Calculations on Co1 In1 La2 O6 (P2_1/c, #14) (at T = 600 K) with r2SCAN+U yield a lattice thermal conductivity within one 100 nm grain (a) of 2.0 W/(m K), a lattice thermal conductivity within one 100 nm grain (b) of 1.8 W/(m K) and a lattice thermal conductivity within one 100 nm grain (c) of 2.0 W/(m K).
With r2SCAN, we obtain for Al1 P1 Si1 (R3m, #160) (at T = 300 K) a lattice thermal conductivity within one 100 nm grain (a) of 33 W/(m K), a lattice thermal conductivity within one 100 nm grain (b) of 33 W/(m K) and a lattice thermal conductivity within one 100 nm grain (c) of 23 W/(m K).